Calculated properties

| Crystal | Symmetry | Functional | Mass per unit volume [g/cm3] | Energy relative to competing phases [meV per atom] | E_coh [eV/atom] | D(E_F) [per eV per atom] |
|---|---|---|---|---|---|---|
| ordered Mg0.75Zn0.25Pt | P4/mmm, #123 | r²SCAN | 12.65 | -2 | 4.51 | 0.21 |